DFT results

Formula  Method  Remark  c$_{v}$ (harmonic, 500 K) [J/(g K)]  c$_{v}$ (harmonic, 600 K) [J/(g K)]
glassy Al–Hf–La–O (17.5 at.% Al, 13.4 at.% Hf, 6.3 at.% La and 62.7 at.% O)  r²SCAN+rVV10  a learned potential made the glass  0.458  0.476